Simulation summary

At the DFT (r2SCAN) level, orthorhombic La2CuAsS5 (#36) shows a Cu–S nearest-neighbor distance of 2.26 Å, an As–S nearest-neighbor distance of 2.45 Å and a La–S nearest-neighbor distance of 2.92 Å.
According to r2SCAN+rVV10, monoclinic Sn2O3 (ditin trioxide) (#12) has a Sn–O nearest-neighbor distance of 2.04 Å.
At the DFT (r2SCAN) level, BaCaAu2Al2 (P-3m1) shows an Au–Al nearest-neighbor distance of 2.65 Å, a Ca–Al nearest-neighbor distance of 3.11 Å and a Ba–Au nearest-neighbor distance of 3.66 Å.
At the DFT (r2SCAN) level, Sc3MgZn (Cmcm) shows a Sc–Zn nearest-neighbor distance of 2.97 Å and a Sc–Mg nearest-neighbor distance of 2.98 Å.
According to r2SCAN+rVV10, orthorhombic LaCmPo6 (#38) has a closest Po–Po contact distance of 3.21 Å, a Cm–Po nearest-neighbor distance of 3.33 Å and a La–Po nearest-neighbor distance of 3.36 Å.
According to DFT (r2SCAN), orthorhombic SrHfO3 (strontium hafnium oxide) (#74) has a Hf–O nearest-neighbor distance of 2.08 Å and a Sr–O nearest-neighbor distance of 2.51 Å.
According to r2SCAN+rVV10, monoclinic BaLaI5 (#11) has a La–I nearest-neighbor distance of 3.16 Å and a Ba–I nearest-neighbor distance of 3.40 Å.
At the DFT (r2SCAN) level, monoclinic Tm2Rh3Ge5 (#15) shows a Rh–Ge nearest-neighbor distance of 2.36 Å and a Tm–Ge nearest-neighbor distance of 2.95 Å.